| Compound | Space group | System | Method | Remark | Result |
|---|---|---|---|---|---|
| ordered CaGe0.5Si0.5N2 | I-4, tetragonal | aluminum dopant on a germanium site | HSE06 | - | transition level ε(0/-) measured from the VBM 0.65 eV; transition level ε(0/-) measured down from the CBM 4.36 eV |
| BeZn4S5 | I-4m2, tetragonal | lithium dopant on a beryllium site | HSE06 | further charges may be stable | transition level ε(0/-) measured from the VBM 0.14 eV; transition level ε(0/-) measured down from the CBM 3.61 eV |
| InMg2AgS4 | I-42m, tetragonal | indium monovacancy | r²SCAN with HSE06 band edges | further charges may be stable | transition level ε(3+/+) measured from the VBM 0.17 eV; transition level ε(3+/+) measured down from the CBM 2.64 eV; transition level ε(+/0) measured from the VBM 1.31 eV; transition level ε(+/0) measured down from the CBM 1.51 eV; transition level ε(0/-) measured from the VBM 1.55 eV; transition level ε(0/-) measured down from the CBM 1.27 eV |
| Ga4SnO7 | Pmn21 | Ga on Sn's site | r²SCAN with HSE06 band edges | - | transition level ε(+/0) measured from the VBM 2.12 eV; transition level ε(+/0) measured down from the CBM 1.78 eV; transition level ε(0/-) measured from the VBM 2.51 eV; transition level ε(0/-) measured down from the CBM 1.39 eV |
| strontianite (SrCO3) | Pnma, orthorhombic | fluorine dopant on an oxygen site, site 4c at 0.1 0.25 0.59 | DD-RSH-CAM | further charges may be stable | transition level ε(+/-) measured from the VBM 5.45 eV; transition level ε(+/-) measured down from the CBM 3.97 eV |
| KSi2P3 | C2/c, monoclinic | silicon interstitial | HSE06 | further charges may be stable | transition level ε(3+/2+) measured from the VBM 0.14 eV; transition level ε(3+/2+) measured down from the CBM 1.54 eV; transition level ε(2+/+) measured from the VBM 1.19 eV; transition level ε(2+/+) measured down from the CBM 0.49 eV; transition level ε(+/0) measured from the VBM 1.41 eV; transition level ε(+/0) measured down from the CBM 0.28 eV |
| glassy Zr18.18Al18.18O63.64 | - | copper interstitial defect, mean over sites | HSE06 | this method failed its lab check; a learned potential made the glass | transition level ε(3+/2+) measured from the VBM 0.47 eV; transition level ε(3+/2+) measured down from the CBM 4.81 eV; transition level ε(2+/+) measured from the VBM 2.16 eV; transition level ε(2+/+) measured down from the CBM 3.11 eV; transition level ε(0/-) measured from the VBM 4.10 eV; transition level ε(0/-) measured down from the CBM 1.18 eV |
| CdZnTe2 | Cm | N on Te's site, site 2a at 0.68 0 0.53 | r²SCAN+rVV10 with HSE06 band edges | - | transition level ε(0/-) measured from the VBM 0.04 eV; transition level ε(0/-) measured down from the CBM 1.79 eV |
| cubic Sc2O3 | Ia-3 | Al on Sc's site next to Mg on Sc's site | PBE0 | the host may rearrange around Al_Sc–Mg_Sc(+1); the host may rearrange around Al_Sc–Mg_Sc(+2) | transition level ε(2+/+) measured from the VBM 0.76 eV |
| Bi3InSn2Se8 | C2/m | Li on Sn's site | r²SCAN+rVV10 with HSE06 band edges | - | transition level ε(+/-) measured from the VBM 0.17 eV; transition level ε(+/-) measured down from the CBM 0.48 eV |
| PtCdGeO5 | C2/c, monoclinic | holmium dopant on a cadmium site | HSE06 | further charges may be stable; 4f levels left out | transition level ε(+/0) measured from the VBM 1.88 eV; transition level ε(+/0) measured down from the CBM 0.48 eV |
| CsAsSe2 | Pbca | Se vacancy, site 8c at 0.14 0.03 0.42 | DD-RSH-CAM | further charges may be stable | transition level ε(+/0) measured from the VBM 0.98 eV; transition level ε(+/0) measured down from the CBM 1.52 eV |
| orthorhombic ZnSiN2 | - | silicon monovacancy | r²SCAN with HSE06 band edges | further charges may be stable | transition level ε(3-/4-) measured from the VBM 3.67 eV; transition level ε(3-/4-) measured down from the CBM 1.18 eV |
| monoclinic HfO2 | P2_1/c, monoclinic | scandium dopant on a hafnium site adjacent to a sulfur dopant on an oxygen site | r²SCAN | a level of S_O–Sc_Hf may be missing | transition level ε(3+/+) measured from the VBM 0.91 eV; transition level ε(+/-) measured from the VBM 1.56 eV |
| BiSiSe3 | R-3, rhombohedral | chlorine dopant on a selenium site | r²SCAN+rVV10 with HSE06 band edges | - | transition level ε(+/-) measured from the VBM 0.74 eV; transition level ε(+/-) measured down from the CBM 0.56 eV |
| La3BO3N2 | Pnma, orthorhombic | carbon dopant on an oxygen site, site 4c at 0.4 0.25 0.42 | HSE06 | - | transition level ε(2+/+) measured from the VBM 0.76 eV; transition level ε(2+/+) measured down from the CBM 1.39 eV; transition level ε(+/0) measured from the VBM 1.39 eV; transition level ε(+/0) measured down from the CBM 0.76 eV; transition level ε(0/-) measured from the VBM 1.52 eV; transition level ε(0/-) measured down from the CBM 0.62 eV |